Computed values

1. Ni2PtSi (Pmm2): PET-OMat-S (machine-learned potential) unit-cell volume 48.83 Å³, number of formula units Z 1, volume per atom 12.21 Å³
2. EuFeOSe (Cmc21): r2SCAN unit-cell volume 320.5 Å³, number of atoms in the cell 16